Calculations on Hf2Zr3Ga intermetallic in P4/mmm, #123 with r²SCAN yield a resistivity from phonons at 300 K (in the basal plane) of 58.52 μΩ cm, a resistivity from phonons at 300 K (along c) of 101.9 μΩ cm, an electron-phonon coupling constant λ of 1.070 and an electrons' mean free path at 300 K of 1.830 nm. Calculations on the (10-10) surface plane of scandium gallium oxide (ScGaO3) in P63/mmc, #194 (slab thickness = 11.4 Å) with SevenNet-0 (machine-learned potential) yield a surface energy of 0.7 J/m2. Calculations on Pb5Ti5O14 in P1 with HSE06 yield a calculated band gap with spin-orbit coupling of 1.42 eV. Calculations on magnesium dicarbide (MgC2) in P42/mnm, #136 with r²SCAN yield a bulk modulus of 83 GPa. Calculations on the (-121) surface plane of Li4TeO5 in P-1, #2 (terminated by 0.5 O (out of Li4TeO5), with Li4TeO4.5 (out of Li4TeO5) and Li4TeO5 beneath, from the bulk band edges) with r²SCAN yield a surface electron affinity of 3.9 eV. Calculations on C14 Laves phase SmRu2 with r²SCAN yield a hydrostatic bulk modulus of 156 GPa. With r²SCAN, we obtain for erbium rhodium silicide (Er2Rh3Si) in R-3m, #166 an absorption of a small sphere in water (400 to 700 nm) of 14 μm²/μm³ and an absorption of a small sphere in water (700 to 1350 nm) of 3.7 μm²/μm³. With r²SCAN, we obtain for the (111) surface plane of scandium gallium nitride (Sc6Ga2N) in Fm-3m, #225 (slab thickness = 20.1 Å) a surface energy of 1.4 J/m2. With r²SCAN, we obtain for LaPd4In2Ga intermetallic in R-3m, #166 an absorption of a small sphere in water (400 to 700 nm) of 28 μm²/μm³ and an absorption of a small sphere in water (700 to 1350 nm) of 4.2 μm²/μm³. Calculations on cobalt manganese telluride (CoMnTe) in Cmcm, #63 with r2SCAN+rVV10 yield a sizes of spin moments (with spin-orbit coupling, Co) of 0.89 μB and a sizes of spin moments (with spin-orbit coupling, Mn) of 3.46 μB. With r2SCAN with HSE06 band edges, we obtain for interstitial H in RhGeTe in Pbca (in the growth that favours it most) a formation energy with Fermi level at valence band top (charge +1) of 0.84 eV and a formation energy with Fermi level at valence band top (charge 0) of 1.50 eV. Calculations on holmium aluminum silicide (Ho2Al3Si2) in C2/m, #12 with r²SCAN yield a mean interband ε2 from 800 to 2500 nm of 32. Calculations on tritin tetraoxide (Sn3O4) in P42/mbc, #135 (calculated at 300 K) with r²SCAN yield a lattice thermal conductivity within one 100 nm grain (a) of 2.8 W/(m K), a lattice thermal conductivity within one 100 nm grain (b) of 2.8 W/(m K) and a lattice thermal conductivity within one 100 nm grain (c) of 6.0 W/(m K). With r²SCAN, we obtain for V3SiC in Cmcm, #63 a unscreened plasma energy of free electrons of 3.12 eV, a least unscreened plasma energy over polarisations of 2.44 eV, a lowest plasmon of 20.52 eV, a plasmonic quality −ε1/ε2 at 633 nm of 0.08, a sunlight absorbed by an opaque piece of 42 % and a daylight through a 10 nm film of 24 %. With r²SCAN, we obtain for Y3MgRh3Zn2 intermetallic in Amm2, #38 a phonon-limited resistivity at 300 K of 35 μΩ cm. Calculations on Ti4RuZn3 in P4/mmm with r²SCAN yield a net moment of 0.0 μB/atom.